## B<sub>6</sub>Mn<sub>22</sub>Re (space group #8)
r²SCAN results
ρ<sub>calc</sub>: 7.45 g/cm³
cohesive energy: 4.13 eV per atom
N(E<sub>F</sub>): 0.489 per eV per atom